Simulation summary

formula, space group, method, net moment m per formula unit [μ_B]
Mg13Ag3, P-6m2, r2SCAN, 0.00
ZrCuAl, Imma, HSE12s, 1.18